First-principles data

[GGA-PBEsol] Mg7CdO8 [Pmmm]: unit cell volume = 158.1 Å³, number of atoms in the cell = 16
[PBEsol+D3] Ba5Sb2O2 [No. 12]: unit cell volume = 580.3 Å³, number of formula units Z = 2
[GGA-PBEsol] inverse perovskite PbBa3O: unit cell volume (5 atoms) = 160.8 Å³
[r2SCAN meta-GGA] Rh9ThY2H3 [No. 164]: unit cell volume (15 atoms) = 204.3 Å³, volume per atom = 13.62 Å³
[r2SCAN+U] Ba2CaMnFe2F14 [C2/c]: unit cell volume (Z = 4) = 1108 Å³
[DFT-LDA] BiBa2Cs2Sb [No. 115]: unit cell volume (12 atoms) = 591.7 Å³
[r2SCAN+U] NiBF6 [No. 2]: unit cell volume = 187.8 Å³, number of atoms in the cell = 16
[r2SCAN meta-GGA] Fe17Ni12 [I-43m]: unit cell volume (58 atoms) = 667.0 Å³
[TM] Rh2CuSi [Fm-3m]: unit cell volume = 198.7 Å³, number of atoms in the cell = 16, volume per atom = 12.42 Å³
[r2SCAN meta-GGA] NbV2C2 [R-3m]: unit cell volume (hexagonal axes, Z = 3) = 167.0 Å³
[MACE-MPA-0 (machine-learned potential)] bismuth scandate [No. 161]: unit cell volume (hexagonal axes) = 427.4 Å³, number of atoms in the cell = 30, volume per atom = 14.25 Å³
[TM] Ag3Pt [No. 221]: unit cell volume = 64.97 Å³, number of atoms in the cell = 4
[r2SCAN meta-GGA] BaO2 [Immm]: unit cell volume (6 atoms) = 109.8 Å³, volume per atom = 18.30 Å³
[GGA-PBEsol] In3PAsSb [No. 156]: unit cell volume = 175.9 Å³, number of formula units Z = 1
[r2SCAN meta-GGA] Pd2Ni2ZrHf2Sb4 [No. 6]: unit cell volume (Z = 1) = 218.0 Å³
[SevenNet-0+D3(BJ) (machine-learned potential)] nitrosyl fluoride [No. 19] (remark: doubtful: it relaxed to a cell whose proportions differ from the given one's by over 8%): unit cell volume = 195.3 Å³, number of formula units Z = 4